Crystal  Symmetry  System  Theory  Result
Al8 Au5 La2 Si2  Cmmm  -  r2SCAN  modulus of rigidity 50.2 GPa; Young's modulus E 131 GPa; ν 0.30; ρ_calc 7.69 g/cm3; K 109 GPa; universal anisotropy factor AU 0.14
Hf2 Ni1 Pt1  Amm2  -  LDA  density of states N(E) averaged over approximately EF ± 0.2 eV 0.572 states/eV per atom; average vF 3.717 10⁵ m/s
LaAgOSe  P4/nmm  +2% uniaxial strain along [001]  MACE-MPA-0 (machine-learned potential)  lowest zone-center optical phonon frequency (negative if imaginary) 37.00 cm-1
Cs1 La1 O3 Pd1  C2/m  -  r2SCAN  energy above hull (E_hull) 0.0 meV atom⁻¹; cohesive energy 5.03 eV/atom; ρ_calc 6.54 g/cm3
Al3 Pt2 Y1  P6/mmm  Cd_Al, 1 in 18  MS-PBEl  density of states N(E) averaged over approximately EF ± 0.4 eV 0.390 states/eV per atom
Np1 O6 Pt1 Sr2  C2/m  -  HSE06  computed band-gap energy 2.2 eV
Ti3P-type Ta3Si  -  (100) surface  r2SCAN+rVV10  surface energy 3.2 J/m^2
BaCo2P2  I4/mmm  -  r2SCAN  magnetic moment per atom 0.2 μB/atom